Computed values

With PBE+U, we obtain for LiMn4Ni3O12 [R-3] a volume of the conventional unit cell (hexagonal axes, Z = 3) of 583.2 Å³.
With PBE+U, we obtain for SrHoMn4O7 [Cmc21] a volume of the unit cell of 777.9 Å³ and a number of formula units Z of 4.
Calculations on sulvanite (Cu3VS4) with WC yield a unit cell volume (8 atoms) of 151.7 Å³.
Calculations on CsPdH3 [P63/mmc] with DFT (LDA) yield a unit cell volume of 167.6 Å³, a number of atoms in the cell of 10 and a volume per atom of 16.76 Å³.